DFT results

Calculations on In4GaP2As3 (space group R3m) with PBE yield a unit cell volume (hexagonal axes) of 825.9 Å³, a number of atoms in the cell of 30 and a volume per atom of 27.53 Å³.
Calculations on ScAgGe (space group P-62m) with PET-MAD-S 1.6 (machine-learned potential) yield a unit cell volume of 165.0 Å³ and a number of formula units Z of 3.
With PBEsol, we obtain for Sr6AuN (space group C2/m) a unit-cell volume of 606.2 Å³ and a number of atoms in the cell of 16.
Calculations on SrLaNi2As2 (space group P63/mmc) with r2SCAN yield a unit-cell volume (12 atoms) of 253.0 Å³.
With r2SCAN+rVV10, we obtain for Ag4GeSb3Te8 (space group R-3m) a unit-cell volume (hexagonal axes) of 1298 Å³ and a number of formula units Z of 3.
Calculations on Ge4SnC3 (space group P3m1) with HISS+SOC yield a unit cell volume of 122.4 Å³ and a number of atoms in the cell of 8.
With PBEsol, we obtain for Mg2Pb3S3Se2 (space group R-3m) a unit cell volume (hexagonal axes, Z = 3) of 704.6 Å³.
With r2SCAN, we obtain for Y5GeSe4 (space group Immm) a conventional cell volume (Z = 2) of 486.2 Å³.
With HSE06, we obtain for Mg2AsN3 (space group Cmc21) a conventional cell volume (24 atoms) of 285.8 Å³.
With r2SCAN, we obtain for MgCrF5 (space group C2/c) a cell volume of 331.9 Å³ and a number of formula units Z of 4.
Calculations on NaGa3Te5 (space group P1) with HSEsol yield a unit cell volume (9 atoms) of 286.4 Å³.
With PET-OMat-S (machine-learned potential), we obtain for MnP-type nickel monosilicide a volume of the conventional unit cell of 96.93 Å³ and a number of atoms in the cell of 8.